{"formula": "ZnAl₂GeN₄", "sg": "I-42m", "xc": "PBEsol, with HSE06's band energies", "momentum relaxation time τ_m for holes [fs]": 35, "μ_h along c (tetragonal, trigonal or hexagonal) [cm² V⁻¹ s⁻¹]": 46, "hole mobility along the highest-mobility axis (full matrix elements) [cm² V⁻¹ s⁻¹]": 56, "p-type Seebeck coefficient magnitude predicted by that model for 10¹⁸ carriers/cm³ [uV/K]": 590, "hole density-of-states effective mass (HSE06 bands) [m_0]": 3.06, "electron mobility perpendicular to the c axis in a tetragonal, trigonal or hexagonal crystal [cm² V⁻¹ s⁻¹]": 980}